Crystal & Symmetry & Method & Result \\
\hline
Ta4CN & P31m, No. 157 & PET-OMat-S (machine-learned potential) & conventional cell volume (18 atoms) 246.9 Å³; volume per atom 13.72 Å³ \\
matlockite-type strontium fluoride iodide & - & r2SCAN+rVV10 & conventional cell volume (Z = 2) 158.3 Å³ \\